We ran HSE06 on Ta substituting for In in Bi2Te3-type In2Te3 (R-3m) (12.5% Ta) and found that its near-Fermi-level density of states (DOS, window half-width ≈ 0.4 eV) is 0.204 states/eV per atom.
We ran r²SCAN on 10H-SiC (P3m1) (at 600 K) and found that its lattice thermal conductivity κL in the a direction is 140 W/(m·K), its lattice thermal conductivity along [010] is 140 W/(m·K) and its κph ∥ c is 97 W/(m·K).
We ran r²SCAN on MgCrIr₄Ga₂ (P4/mmm, no. 123) and found that its modulus of the Cr atomic spin moment with SO coupling is 2.51 Bohr magnetons.
When an isolated sheet of Co₂AsTe₂ (P6₃/mmc, no. 194) (4 layers) is calculated with r²SCAN+rVV10, the energy of cleavage is 0.44 J/m2.
When NaMnInBr₄ (P2₁/m, no. 11) is calculated with HSE06, the theoretical band gap is 3.80 eV.
We ran LDA on CsKCAs₂ (C2/m, no. 12) (2 + 2 superlattice) and found that its harmonic average of the effective mass of holes over crystal directions is 1.049 m_e.
We ran r²SCAN shifted to the HSE06 gap on ScTiTaO₆ (P4₂nm, no. 102) and found that its static refractive index n(0) is 2.22, its ε_inf is 4.91, its 589 nm refractive index is 2.29, its long-wavelength Δn is 0.114, its birefringence at 589 nm is 0.118 and its Abbe number (νd) is 23.
When CaIn₂ZrO₆ (R3, no. 146) is calculated with r²SCAN, the E above hull is 62 meV atom⁻¹, the atomisation energy per atom is 5.62 eV/atom and the mass density is 5.76 g/cm³.
We ran r²SCAN on Fr2ZnF6 (Fm-3m) and found that its density-of-states mass of conduction electrons is 13 m_e, its NC (300 K) is 1.1e+21 cm^-3, its E(next same-spin CB) − E(lowest CB) is 0.00 eV, its mh is 33 m_e, its mdh* is 31 m_e and its effective DOS Nv (T = 300 K) is 4.4e+21 cm^-3.
When K₂NaIrCl₆ (I4/m, no. 87) is calculated with r²SCAN+rVV10, the hole effective mass in the ab plane is 3.3 m_e and the hole effective mass along c is 5.8 m_e.
When P-3m1 Pd3P2S8(0001) on P3121 BiPO4(0001) is calculated with r²SCAN+rVV10, the ideal work of separation (W_sep) is 0.296 J/m2, the minimum distance across the interface d_min is 2.97 angstrom and the interface dipole Δ is -0.505 eV.
We ran optB86b-vdW on InGa4PSb4 (I-4) and found that its E_f is -0.14 eV/atom.
We ran r²SCAN+rVV10 on the δ-TaNi₃(100)/tetragonal MnF₂(100) interface and found that its minimum distance across the interface d_min is 1.96 angstrom and its interface dipole Δ is -0.597 eV.
When Ag₂PbSTe₂ (Cmc2₁, no. 36) is calculated with r²SCAN (remark: without LO-TO splitting), the maximum zone-center phonon frequency (no LO-TO splitting) is 230 cm⁻¹.
We ran r²SCAN on Li₂Ta₂Se₃S (P3m1, no. 156) (remark: without LO-TO splitting) and found that its maximum zone-center phonon frequency (no LO-TO splitting) is 425 cm⁻¹.
When RbPt₄Sn₁₂ (Im3̄, no. 204) is calculated with r²SCAN, the V/N is 25.4 Å3/atom.